LuSbO₄ [I4₁/a] by r2SCAN → cell volume 290.2 Å³, number of formula units Z 4
Mg2CuScS4 [Amm2] by PET-OMAD-S (machine-learned potential) → unit cell volume (Z = 2) 343.3 Å³
PtZr₆Cl₁₅ [Im-3m] by r²SCAN+rVV10 → volume of the conventional unit cell (Z = 2) 1098 Å³
SmCoB₅O₁₀ [P2₁/c] by r²SCAN+U → cell volume 616.8 Å³, number of atoms in the cell 68
Sc17TiIr6O36 [P1] by r2SCAN → cell volume V 700.8 Å³, number of formula units Z 1
Ba₄SSe₃ [Pmmm] by PET-MAD-S 1.6 (machine-learned potential) → cell volume V 285.3 Å³, number of formula units Z 1, volume per atom 35.66 Å³
Y4Sc3 [I4/mmm] by r2SCAN → volume of the conventional unit cell 417.9 Å³, number of atoms in the cell 14
Y₆MgSn₂S₁₄ [P3] by r2SCAN → volume of the conventional unit cell (Z = 1) 508.5 Å³
ZnGd₃O [R-3m] by HSE06 → unit cell volume (hexagonal axes, Z = 3) 330.5 Å³, volume per atom 22.03 Å³
CdP₂O₆N₂H₆ [P3] by r²SCAN+D4 → unit cell volume (17 atoms) 161.8 Å³
Pd₄CuAl₃ [Im-3m] by PBEsol → cell volume V (Z = 2) 220.2 Å³
Be₂Si₂P₃Sb [C2] by HISS+SOC → cell volume V 290.0 Å³, number of formula units Z 2
Gd2BiO2 [I4/mmm] by r2SCAN → unit-cell volume (Z = 2) 208.4 Å³
KZnSb [Pnma] by HSE06+D3 → conventional cell volume 298.3 Å³, number of atoms in the cell 12
W6Fe7 [R-3m] by r2SCAN → unit cell volume (hexagonal axes, Z = 3) 516.4 Å³
SrLaCrO₄ [I4mm] by r2SCAN → volume of the conventional unit cell 185.5 Å³, number of formula units Z 2
Nb₂TaV₂Al [C2/m] by mBEEF → volume of the conventional unit cell (Z = 2) 189.9 Å³, volume per atom 15.82 Å³
ordered Hg₀.₇₅Zn₀.₂₅Se₀.₅Te₀.₅ [R3m] by r2SCAN → unit cell volume (hexagonal axes, 24 atoms) 738.1 Å³
ordered W₀.₅Mo₀.₅ [Cmme] by PET-OMAD-S (machine-learned potential) → unit-cell volume 124.2 Å³, number of atoms in the cell 8
CuCd₂GaTe₄ [I-42m] by r²SCAN+rVV10 → cell volume 490.2 Å³, number of atoms in the cell 16, volume per atom 30.64 Å³
Y₂O [P-3m1] by SCAN+rVV10 → unit-cell volume 61.15 Å³, number of atoms in the cell 3
V₅Ir₄Pt [P4/mmm] by r2SCAN → volume of the conventional unit cell (10 atoms) 137.2 Å³, volume per atom 13.72 Å³
HfGeN₂ [P4/mmm] by MACE-MPA-0 (machine-learned potential) → unit-cell volume (Z = 1) 47.56 Å³
Na₃SbTe₃ [P2₁3] by r2SCAN → conventional cell volume 896.6 Å³, number of atoms in the cell 28
Zr₃Pd₃Al₂Ga [Ama2] by PBEsol → unit cell volume (36 atoms) 621.3 Å³
LiCeIn₂Cl₆ [C2/m] by r²SCAN+U → unit cell volume (Z = 2) 566.8 Å³
moissanite-6H (SiC) by rVV10 → unit-cell volume (12 atoms) 127.2 Å³
GdH₂ [Fm-3m] by r2SCAN → unit-cell volume (Z = 4) 147.7 Å³
GaAlBi2 [I-42d] by r²SCAN+rVV10 → cell volume V 507.7 Å³, number of formula units Z 4
KScS₂ [R-3m] by r²SCAN+rVV10 → volume of the conventional unit cell (hexagonal axes) 272.2 Å³, number of atoms in the cell 12
Ag₂Bi₂S₃Te₃ [Cm] by PBE → conventional cell volume 618.7 Å³, number of formula units Z 2
Ge5S2SeTe2 [C2/m] by PBEsol → volume of the unit cell 442.4 Å³, number of atoms in the cell 20, volume per atom 22.12 Å³